First-principles data

Ga2CrMn3 (Amm2, No. 38); DFT-PBEsol; unit cell volume 137.6 Å³; number of formula units Z 2
Mg3Zn2O5 (I4/mmm); DFT-r2SCAN; conventional cell volume (20 atoms) 189.4 Å³
ZrCu2GeO6 (C2/c, No. 15); DFT-r2SCAN; unit cell volume (40 atoms) 489.2 Å³
zirconium monogermanide (Pnma, No. 62); DFT-r2SCAN; unit cell volume 150.6 Å³; number of atoms in the cell 8; volume per atom 18.83 Å³
ordered AlAs0.4Sb0.6 (R3m, No. 160); DFT-HSE06; unit cell volume (hexagonal axes, 30 atoms) 801.3 Å³
ZnAg2Sb (P4/nmm, No. 129); r2SCAN+rVV10; unit cell volume 148.2 Å³; number of formula units Z 2
TaBe (Cmcm, No. 63); SCAN; volume of the conventional unit cell (8 atoms) 102.5 Å³; volume per atom 12.81 Å³
MgPt3Ag2 (P-3m1); WC; unit cell volume 95.11 Å³; number of atoms in the cell 6; volume per atom 15.85 Å³
UAg2O4 (Cmce, No. 64); DFT-r2SCAN; cell volume V (Z = 4) 412.7 Å³
Al6P5As (P3m1, No. 156); GFN1-xTB (tight binding); unit cell volume (Z = 1) 257.6 Å³
K2Ga2As2O7 (R-3m); DFT-r2SCAN; cell volume V (hexagonal axes) 686.0 Å³; number of formula units Z 3
Ag3Ti (I4/mmm, No. 139); EAM (force field); unit cell volume (8 atoms) 138.4 Å³
WZnN2 (P63/mmc, No. 194); DFT-r2SCAN; unit-cell volume (Z = 2) 91.52 Å³
GaInPSb (Pm, No. 6); SevenNet-0 (machine-learned potential); unit cell volume 336.5 Å³; number of formula units Z 3
InAlSb2 (P3m1); DFT-PBEsol; cell volume (4 atoms) 127.4 Å³
Zr5Si3 (I4/mcm, No. 140); DFT-r2SCAN; unit cell volume (32 atoms) 611.5 Å³
NbTiN2 (Pmma, No. 51); DFT-PBEsol; unit cell volume (8 atoms) 79.12 Å³; volume per atom 9.890 Å³
Ag4LaBa3 (P4/mmm, No. 123); MACE-MPA-0 (machine-learned potential); cell volume V (Z = 1) 266.8 Å³
Zr2SnGeSi2N8 (Pm); MACE-MPA-0 (machine-learned potential); cell volume 196.2 Å³; number of formula units Z 1
Cu3Pt9VTa3 (P-6m2, No. 187); DFT-PBE; cell volume 245.6 Å³; number of formula units Z 1; volume per atom 15.35 Å³
LuNaTe2 (R-3m, No. 166); MS0; volume of the conventional unit cell (hexagonal axes, 12 atoms) 365.5 Å³; volume per atom 30.46 Å³
CdY4La (P4/mmm, No. 123); DFT-HSE06; volume of the unit cell 193.8 Å³; number of formula units Z 1
MoCr2Si6 (C222); MACE-MPA-0+D3(BJ) (machine-learned potential); unit-cell volume 219.8 Å³; number of atoms in the cell 18
Cu2TiF8 (P-3m1, No. 164); DFT-PBEsol (remark: doubtful); unit cell volume (11 atoms) 128.6 Å³
WPtS2Te2 (P3m1, No. 156); DFT (LDA); unit cell volume (Z = 1) 122.8 Å³
Mo3AgO10 (Pnna, No. 52); r2SCAN+U; unit cell volume (Z = 4) 1138 Å³
rock-salt magnesium selenide; DFT-r2SCAN; conventional cell volume (8 atoms) 163.8 Å³; volume per atom 20.48 Å³
ZnMg3Te4 (P-43m, No. 215); r2SCANh; cell volume 258.3 Å³; number of formula units Z 1
In2HgTe4 (C2/m, No. 12); r2SCAN+rVV10; cell volume V (14 atoms) 486.6 Å³
Na2BF5 (I41/amd, No. 141); DFT-r2SCAN; volume of the unit cell 423.9 Å³; number of formula units Z 4; volume per atom 13.25 Å³
Nb10HfCrTe16 (Pm, No. 6); DFT-r2SCAN; volume of the conventional unit cell (Z = 1) 753.8 Å³
WFe3 (P4/mmm); DFT-r2SCAN; cell volume V 50.24 Å³; number of atoms in the cell 4